According to r²SCAN+rVV10, orthorhombic BaSbF$_{5}$ (Pbcm, orthorhombic) has a density of 4.95 g/cm³, an energy above competing phases of -67 meV/atom and a cohesive energy of 4.66 eV/atom.